Simulation summary

According to DFT-r2SCAN, orthorhombic Sc₃RhAg₂ (space group Cmmm, No. 65) has a distance to the convex hull of 16 meV/atom, a cohesion energy of 4.40 eV per atom, a DOS at EF of 0.66 per eV per atom, an unrenormalised electronic heat capacity coefficient of 9.30 mJ/(mol K²) and a density of 6.69 g/cm³.

According to DFT-r2SCAN, hexagonal CdO (space group P6₃/mmc, No. 194) has a phonon entropy Sph(50 K) of 6.4 J/(mol K), a phonon entropy Sph(100 K) of 18.4 J/(mol K), a phonon entropy Sph(200 K) of 39.8 J/(mol K), a phonon entropy Sph(298 K) of 56.0 J/(mol K), a phonon entropy Sph(600 K) of 88.2 J/(mol K) and a phonon entropy Sph(1000 K) of 113.2 J/(mol K). When CdO (rock-salt) is measured, the standard entropy is 54.8 J/(mol K) (298 K).

At the r²SCAN+U level, orthorhombic CaNi₄O₆ (space group Cmcm, No. 63) shows a distance to the convex hull of 54 meV/atom, a DOS at EF of 0.35 per eV per atom, an unrenormalised electronic heat capacity coefficient of 9.1 mJ/(mol K²) and a density of 5.69 g/cm³.

According to r²SCAN+rVV10, monoclinic BaTeF (space group C2/m, No. 12) has a phonon entropy Sph(50 K) of 21.0 J/(mol K), a phonon entropy Sph(100 K) of 51.6 J/(mol K), a phonon entropy Sph(200 K) of 95.1 J/(mol K), a phonon entropy Sph(298 K) of 123.3 J/(mol K), a phonon entropy Sph(600 K) of 174.6 J/(mol K) and a phonon entropy Sph(1000 K) of 212.4 J/(mol K).

At the a learned potential, harmonic, at constant volume, without any electrons' part, on a structure that the potential relaxed and DFT didn't level, orthorhombic NO₂F (space group Cmcm, No. 63) shows a MLIP harmonic CV(298 K) of 65.6 J/(mol K).

At the DFT-r2SCAN level, Sc4RhGa12 (space group Im-3m) shows a distance to the convex hull of 7 meV/atom, a cohesion energy of 3.85 eV per atom, a DOS at EF of 0.27 per eV per atom, an unrenormalised electronic heat capacity coefficient of 10.7 mJ/(mol K²) and a density of 6.47 g/cm³.

According to r²SCAN+rVV10, monoclinic Tl₂PuSnTe₄ (space group P2/m, No. 10) has a distance to the convex hull of 30 meV/atom, a cohesion energy of 3.38 eV per atom, a DOS at EF of 0.54 per eV per atom, an unrenormalised electronic heat capacity coefficient of 10.24 mJ/(mol K²), a density of 7.80 g/cm³ and an energy of formation including the spin-orbit interaction of -0.611 eV per atom.

According to r²SCAN+rVV10, Ac3As2Se (space group Immm) has a distance to the convex hull of 0.0 meV/atom, a cohesion energy of 5.36 eV per atom, a DOS at EF of 0.29 per eV per atom, an unrenormalised electronic heat capacity coefficient of 4.08 mJ/(mol K²), a density of 7.78 g/cm³ and an energy of formation including the spin-orbit interaction of -1.963 eV per atom.

At the DFT-r2SCAN level, Mg7Pd2Ga2 (space group C2/m) shows a distance to the convex hull of 5 meV/atom, a cohesion energy of 2.73 eV per atom, a DOS at EF of 0.29 per eV per atom, an unrenormalised electronic heat capacity coefficient of 7.6 mJ/(mol K²) and a density of 4.29 g/cm³.

At the DFT-r2SCAN level, orthorhombic SrRhPtAl₅ (space group Imm2, No. 44) shows a distance to the convex hull of 40 meV/atom, a cohesion energy of 4.65 eV per atom, a DOS at EF of 0.40 per eV per atom, an unrenormalised electronic heat capacity coefficient of 7.52 mJ/(mol K²), a density of 5.73 g/cm³ and an energy of formation including the spin-orbit interaction of -0.792 eV per atom.

According to DFT-r2SCAN, Mg2ScTaO6 (space group R3) has an isochoric heat capacity CV at T = 50 K of 15 J/(mol K), an isochoric heat capacity CV at T = 100 K of 59 J/(mol K), an isochoric heat capacity CV at T = 200 K of 142 J/(mol K), an isochoric heat capacity CV at T = 298 K of 186 J/(mol K), an isochoric heat capacity CV at T = 600 K of 230 J/(mol K) and an isochoric heat capacity CV at T = 1000 K of 242 J/(mol K).

According to r²SCAN+U, harmonic, monoclinic LaCu₂O₄ (space group C2/c, No. 15) has an upper limit over lower limit of the lowest-frequency gap in the r2SCAN+U phonon spectrum (set to 1 without a gap) of 1, a phonon zero-point energy EZP from r2SCAN with a Hubbard U correction of 60.8 meV/atom and a phonon entropy at 298 K calculated with r²SCAN+U of 144.2 J/(mol K).

According to DFT-r2SCAN, orthorhombic Mg₃In₂Ga (space group Cmmm, No. 65) has a distance to the convex hull of 26 meV/atom, a cohesion energy of 2.25 eV per atom, a DOS at EF of 0.37 per eV per atom, an unrenormalised electronic heat capacity coefficient of 5.28 mJ/(mol K²) and a density of 4.83 g/cm³.

According to DFT-r2SCAN, Fe2RhPt (space group I4/mmm) has a distance to the convex hull of 13 meV/atom, a cohesion energy of 5.39 eV per atom, a DOS at EF of 0.53 per eV per atom, an unrenormalised electronic heat capacity coefficient of 5.00 mJ/(mol K²), a density of 12.57 g/cm³ and an energy of formation including the spin-orbit interaction of -0.268 eV per atom.

At the r²SCAN+rVV10 level, orthorhombic Ca₄AlN (space group Cmcm, No. 63) shows a distance to the convex hull of 19 meV/atom, a cohesion energy of 3.46 eV per atom, a DOS at EF of 0.36 per eV per atom, an unrenormalised electronic heat capacity coefficient of 5.16 mJ/(mol K²) and a density of 2.15 g/cm³.

At the DFT-r2SCAN level, orthorhombic Ca₂Ag₃In₅ (space group Cmc2₁, No. 36) shows a distance to the convex hull of 29 meV/atom, a cohesion energy of 2.83 eV per atom, a DOS at EF of 0.36 per eV per atom, an unrenormalised electronic heat capacity coefficient of 8.4 mJ/(mol K²) and a density of 6.86 g/cm³.

According to PBEsol+DMFT, a (001) film of MoRu6 (about 12 Å thick ({210} on the underlying cubic axes), with Co for the outermost Ru) has an electronic specific heat coefficient of 37.240 mJ/(mol K²).

At the r²SCAN+rVV10 level, cubic La₆In₂NF (space group Fm3̄m, No. 225) shows a distance to the convex hull of 4 meV/atom, a cohesion energy of 4.93 eV per atom, a DOS at EF of 0.58 per eV per atom, an unrenormalised electronic heat capacity coefficient of 13.7 mJ/(mol K²) and a density of 6.83 g/cm³.

According to r²SCAN, harmonic, orthorhombic Ti₃CN₂ (space group Immm, No. 71) has a ratio of the frequencies just above and just below the lowest phonon gap in r2SCAN (1 for a gapless spectrum) of 1.23, a ZPVE (r²SCAN) of 77.1 meV/atom and a DFT (r2SCAN) vibrational entropy at T = 298 K of 84.0 J/(mol K).

According to r²SCAN, harmonic, at constant volume, hexagonal Ni₄AlSi₃ (space group P6̄m2, No. 187) has an isochoric heat capacity at 298 K from r2SCAN harmonic lattice dynamics of 175.2 J/(mol K).

At the PBEsol+DMFT level, a tetragonal Ti₂Pd₂GaBi(110) slab (space group I4̄2d, No. 122) (slab thickness = 6.5 Å) shows an electronic specific heat coefficient of 24.924 mJ/(mol K²).

According to DFT-r2SCAN, Ni4Pt7 (space group P-1) has a distance to the convex hull of 41 meV/atom, a cohesion energy of 5.39 eV per atom, a DOS at EF of 0.83 per eV per atom, an unrenormalised electronic heat capacity coefficient of 21.7 mJ/(mol K²), a density of 17.36 g/cm³ and an energy of formation including the spin-orbit interaction of -0.075 eV per atom.

At the PBEsol+DMFT level, WMoIr2Co4 (space group Amm2) shows an electronic specific heat coefficient of 31.728 mJ/(mol K²).

At the DFT-PBEsol level, tetragonal Al₈Cu₃Ir (space group P422, No. 89) shows a mean linear thermal expansivity at 300 K of 13.07 ppm/K, a mean Gruneisen parameter ⟨γ⟩ (300 K) of 1.798, an isobaric heat capacity at 300 K of 283.1 J/(mol K) and an entropy at 298.15 K of 344.2 J/(mol K).